DFT results

* HfZr₃Co₄Zn₄ (Cm, monoclinic): r²SCAN unit cell volume 361.7 Å³, number of formula units Z 2
* Cm₂AsSe (R-3m, rhombohedral): r²SCAN+rVV10 cell volume (hexagonal axes, 12 atoms) 304.8 Å³, volume per atom 25.40 Å³
* MnCl₂ (C2/m, monoclinic): LDA cell volume (6 atoms) 123.2 Å³
* CsRbSr₂Cl₆ (Cmmm, orthorhombic): HSE06 unit cell volume 706.2 Å³, number of formula units Z 2
* BeZnTe2 (Pmc21): PET-OMAD-S+D3(BJ) (machine-learned potential) volume of the conventional unit cell 192.1 Å³, number of atoms in the cell 8
* Ba₂ZnS₃ (Pnma, orthorhombic): PET-MAD-S 1.6+D3(BJ) (machine-learned potential) conventional cell volume (Z = 4) 631.4 Å³
* PbB₂HfSe₆ (R-3, rhombohedral): r²SCAN unit cell volume (hexagonal axes, Z = 3) 758.9 Å³
* Mg₆TeSe₅ (C2/m, monoclinic): r²SCAN volume of the unit cell 515.2 Å³, number of atoms in the cell 24
* GeH₃BCl₅NSi (P2₁/m, monoclinic): rVV10 cell volume 467.2 Å³, number of formula units Z 2
* NbZn₃Pt₄ (I4/mmm, tetragonal): HSE06 cell volume V 239.1 Å³, number of formula units Z 2
* YB2C (R-3m): r²SCAN unit cell volume (hexagonal axes, Z = 9) 407.9 Å³, volume per atom 11.33 Å³
* Nb4Al (Fmmm): PBEsol cell volume 342.2 Å³, number of formula units Z 4, volume per atom 17.11 Å³
* LaInAl3 (I4mm): HSE06 cell volume (Z = 2) 226.4 Å³
* B2 YZn (Pm-3m, cubic): PBE cell volume V (2 atoms) 45.54 Å³, volume per atom 22.77 Å³
* KPu(SO4)2 (P-1): r²SCAN volume of the conventional unit cell (24 atoms) 315.8 Å³, volume per atom 13.16 Å³
* MgZn₂Sb₂ (P-3m1, trigonal): PBEsol volume of the unit cell (Z = 1) 114.8 Å³, volume per atom 22.96 Å³
* TiNb₂Ru₃ (P4/mmm, tetragonal): r²SCAN unit cell volume 91.77 Å³, number of atoms in the cell 6
* TlHg₂MnCl₈ (P-1, triclinic): r²SCAN+U+rVV10 unit cell volume 304.9 Å³, number of atoms in the cell 12, volume per atom 25.41 Å³
* Se (C2): vdW-DF-cx volume of the unit cell (6 atoms) 145.5 Å³
* NbN (Fm-3m): TPSS volume of the conventional unit cell 86.27 Å³, number of atoms in the cell 8
* SrAu₂SnSeS₃ (P1, triclinic): r²SCAN unit-cell volume (Z = 1) 214.2 Å³
* CdGa₂Se₄ (P-42m, tetragonal): PBEsol cell volume (7 atoms) 177.0 Å³
* AgRu (P-6m2, hexagonal): MACE-MPA-0 (machine-learned potential) unit cell volume (2 atoms) 31.41 Å³
* Ni₃GeTe₄ (I-42m, tetragonal): PBEsol cell volume (16 atoms) 381.4 Å³, volume per atom 23.84 Å³